Computed values

r2SCAN+rVV10 with HSE06 band edges predicts that Pt(001)/ThO2(111) has a barrier height ΦBn of 3.18 eV.